Calculated properties

compound; symmetry; functional; result
Au2PdTe4; Imma; r2SCAN+rVV10; "Im ε_inter at ħω = 0.5 eV 43; Im ε_inter at ħω = 0.75 eV 42; Im ε_inter at ħω = 1 eV 41; Im ε_inter at ħω = 1.25 eV 34; Im ε_inter at ħω = 1.5 eV 24; Im ε_inter at ħω = 2 eV 14"
AuNbPtTa; P4mm; r2SCAN; "Im ε_inter at ħω = 3 eV 18; Im ε_inter at ħω = 5 eV 12"
Ni12Sn3V; P4/mmm; r2SCAN; "Im ε_inter at ħω = 0.5 eV 57; Im ε_inter at ħω = 0.75 eV 75; Im ε_inter at ħω = 1 eV 72; Im ε_inter at ħω = 1.25 eV 65; Im ε_inter at ħω = 1.5 eV 48; Im ε_inter at ħω = 2 eV 25"
AgAu6Sb; Fmmm; r2SCAN; "Im ε_inter at ħω = 0.5 eV 69; Im ε_inter at ħω = 0.75 eV 70; Im ε_inter at ħω = 1 eV 55; Im ε_inter at ħω = 1.25 eV 38; Im ε_inter at ħω = 1.5 eV 26; Im ε_inter at ħω = 2 eV 17"
Ca2MgPd2; Immm; r2SCAN; "Im ε_inter at ħω = 0.5 eV 52; Im ε_inter at ħω = 0.75 eV 35; Im ε_inter at ħω = 1 eV 21; Im ε_inter at ħω = 1.25 eV 14; Im ε_inter at ħω = 1.5 eV 11; Im ε_inter at ħω = 2 eV 7.9"
PtCu2Zn; I-4m2; r2SCAN; "Im ε_inter at ħω = 0.5 eV 31; Im ε_inter at ħω = 0.75 eV 22; Im ε_inter at ħω = 1 eV 28; Im ε_inter at ħω = 1.25 eV 20; Im ε_inter at ħω = 1.5 eV 19; Im ε_inter at ħω = 2 eV 17"
GaGeSr2; P21/m; r2SCAN; "Im ε_inter at ħω = 0.5 eV 3.0; Im ε_inter at ħω = 0.75 eV 6.7; Im ε_inter at ħω = 1 eV 7.3; Im ε_inter at ħω = 1.25 eV 12; Im ε_inter at ħω = 1.5 eV 12; Im ε_inter at ħω = 2 eV 17"
Ag5Au2Zn4; C2/m; r2SCAN; "Im ε_inter at ħω = 3 eV 6.5; Im ε_inter at ħω = 5 eV 3.7"